First-principles data

Compound	Method	Remark	Result
ZrRh₃(110) [Pm3̄m]/dicopper tin trisulfide (010) [Cc] interface	r2SCAN+rVV10	this method failed a lab check: work of separation	work of separation 3.03 J/m²
R-3 MgTiO3(0001) on P42/mnm MnO2(101)	r2SCAN+rVV10	-	work of separation 0.91 J/m²; shortest distance across 2.03 Å; interface dipole 0.03 eV
Pm-3m YbHg(111) on P3112 V6C5(0001)	r2SCAN+rVV10	-	work of separation 2.65 J/m²; shortest distance across 2.33 Å; contact potential -1.78 eV
Sb(0001) on La2O3(0001) (A-type sesquioxide structure)	r2SCAN+rVV10	this method failed a lab check: a work of adhesion's change between two substrates	work of separation 0.32 J/m²; work of adhesion (at most twice the metal's surface energy) 0.32 J/m²; contact angle 85 degrees